{"compound": "NbRh", "space_group": "P4/mmm, #123", "system": "tungsten substitutional on niobium, W doping level: 25%", "method": "LAK", "electronic DOS in a window of about ±0.4 eV centered on the Fermi energy [states/eV per atom]": 0.781}
{"compound": "Ca2RhIn3", "space_group": "P6_3/mmc, #194", "system": "neutral rhodium-site vacancy, 36-atom supercell", "method": "DFT (PBEsol)", "electronic DOS in a window of about ±0.4 eV centered on the Fermi energy [states/eV per atom]": 0.518}
{"compound": "WRuIr2O8", "space_group": "Cmm2, #35", "system": "+1% uniaxial strain parallel to [100]", "method": "DFT (LDA)", "electronic DOS in a window of about ±0.4 eV centered on the Fermi energy [states/eV per atom]": 0.509}
{"compound": "ScZnGa5", "space_group": "P4/mmm, #123", "method": "HISS", "electronic DOS in a window of about ±0.4 eV centered on the Fermi energy [states/eV per atom]": 0.280}
{"compound": "Co3Ni2AgSb6", "space_group": "R-3, #148", "method": "DFT (PBEsol)", "electronic DOS in a window of about ±0.4 eV centered on the Fermi energy [states/eV per atom]": 0.633}
{"compound": "Nb4Mn6SiGe", "space_group": "P-3m1", "method": "DFT (PBEsol)", "electronic DOS in a window of about ±0.4 eV centered on the Fermi energy [states/eV per atom]": 1.067, "spin polarization near EF [%]": 45.10, "arithmetic mean of the Voigt and Reuss shear moduli [GPa]": 101.3, "modulus of elasticity (Hill average) [GPa]": 265.8, "maximum phonon frequency at Γ (simulation cell) [cm^-1]": 435.0, "largest atomic spin magnetic moment [μB]": 1.010}
{"compound": "Ba2BeAs2", "space_group": "Cmc2_1, #36", "method": "WC", "electronic DOS in a window of about ±0.4 eV centered on the Fermi energy [states/eV per atom]": 0.163}
{"compound": "YAg2In", "space_group": "Fm-3m, #225", "method": "hybrid DFT (HSE06)", "electronic DOS in a window of about ±0.4 eV centered on the Fermi energy [states/eV per atom]": 0.287}
{"compound": "BaCaAu2P2", "space_group": "C2/m, #12", "method": "DFT (r2SCAN)", "electronic DOS in a window of about ±0.4 eV centered on the Fermi energy [states/eV per atom]": 0.140, "maximum phonon frequency at Γ (simulation cell) [cm^-1]": 299.8}
{"compound": "Sc3NbO", "space_group": "R-3m, #166", "method": "hybrid DFT (HSE06)", "electronic DOS in a window of about ±0.4 eV centered on the Fermi energy [states/eV per atom]": 0.802}
{"compound": "Ta2NbIr", "space_group": "P4_2/mmc, #131", "system": "neutral niobium on the iridium site, 32-atom supercell", "method": "OFR2", "electronic DOS in a window of about ±0.4 eV centered on the Fermi energy [states/eV per atom]": 0.644}
{"compound": "Mg2Rh5NiB2", "space_group": "P4/mbm, #127", "method": "DFT (PBEsol)", "electronic DOS in a window of about ±0.4 eV centered on the Fermi energy [states/eV per atom]": 0.679, "spin polarization near EF [%]": -21.63, "largest atomic spin magnetic moment [μB]": 0.660}
{"compound": "FeGa2Al6", "space_group": "P-62m", "system": "spins 120° spiral", "method": "DFT (PBEsol)", "electronic DOS in a window of about ±0.4 eV centered on the Fermi energy [states/eV per atom]": 0.339, "largest atomic spin magnetic moment [μB]": 0.441, "total energy with respect to the ferromagnetically initialised state [meV per Fe atom]": -3.530}
{"compound": "9R-BaRuO3", "space_group": "R-3m", "system": "Pb substituting for Ru (site 2 of 2), 1 in 6", "method": "DFT (r2SCAN)", "electronic DOS in a window of about ±0.4 eV centered on the Fermi energy [states/eV per atom]": 0.626}
{"compound": "Pt11In5", "space_group": "P2/m, #10", "system": "neutral platinum-site vacancy (site 6 of 7), 32-atom supercell", "method": "r2SCAN+SOC", "electronic DOS in a window of about ±0.4 eV centered on the Fermi energy [states/eV per atom]": 0.407}
{"compound": "Ba8RhPtAg2", "space_group": "P2/m, #10", "method": "r2SCAN+SOC", "electronic DOS in a window of about ±0.4 eV centered on the Fermi energy [states/eV per atom]": 0.625}